Computed values

crystal  symmetry  theory  result
hydrated lime (Ca(OH)2)  No. 164  B3LYP  unit cell volume (5 atoms) 58.10 Å³; volume per atom 11.62 Å³
AgBr6LiTe  No. 146  LDA  unit cell volume (hexagonal axes, 27 atoms) 676.4 Å³
As4TeTh5  No. 12  r²SCAN  unit cell volume (20 atoms) 560.4 Å³
Al3Cu2RhSc3  No. 189  r²SCAN  unit cell volume (9 atoms) 151.4 Å³
GeHTi2  No. 194  r²SCAN  unit cell volume (Z = 2) 101.0 Å³
α-NaFeO2-type HfN2Sr  -  rev-vdW-DF2  unit cell volume (hexagonal axes) 170.6 Å³; number of formula units Z 3
CdS4Zn  No. 14  GGA-PBEsol  unit cell volume 225.4 Å³; number of formula units Z 2
Pb2NbTiO6  I4mm  SevenNet-0 (machine-learned potential)  unit cell volume (20 atoms) 266.3 Å³
tin(II) sulfide (SnS)  No. 62  PET-MAD-S 1.6 (machine-learned potential)  unit cell volume 202.7 Å³; number of formula units Z 4
Al5CoRh4  No. 83  GGA-PBEsol  unit cell volume (10 atoms) 127.8 Å³
GeO4Sn3  No. 8  rev-vdW-DF2  unit cell volume 273.0 Å³; number of atoms in the cell 16
bismuth(III) telluride (Bi2Te3)  No. 166  PET-MAD-S 1.6+D3(BJ) (machine-learned potential)  unit cell volume (hexagonal axes) 525.0 Å³; number of formula units Z 3